formula	symmetry	case	functional	energy of cleavage [J/m^2]
ordered Mg0.5Zn0.5I2	P2/m	free-standing 2D crystal, 1-layer-thick film	PBE+D3(BJ)	0.23
TlGa3Ge4Te4	Cm	free-standing 2D crystal, 1-layer-thick film	PET-OMat-S+D3(BJ) (machine-learned potential)	0.33
Si2CO2	I-4m2	free-standing 2D crystal, 1-layer-thick film	PBE+D3(BJ)	0.37
ordered Sb2Se1.5Te1.5	Pm	free-standing 2D crystal, 1-layer-thick film	PBE+D3(BJ)	0.45
Sb2SeTe2	R-3m	sheet, 3 layers	PBE+D4	0.47
CdI2-type HfSe2	-	free-standing 2D crystal, 1-layer-thick film	LDA	0.23
BiInSe3	R3m	free-standing 2D crystal, 1-layer-thick film	PET-OMAD-S+D3(BJ) (machine-learned potential)	0.66
AgBP2S6	C2	sheet, 3 layers	rVV10	0.31